First-principles data

- Cr3 N1 Sn1 (space group P-4m2): DFT-r2SCAN Cr 3d partial density of states at the Fermi level per eV per Cr atom 0.68, Sn 5s partial density of states at the Fermi level per eV per Sn atom 0.15, Sn 5p partial density of states at the Fermi level per eV per Sn atom 0.36, N 2p partial density of states at the Fermi level per eV per N atom 0.071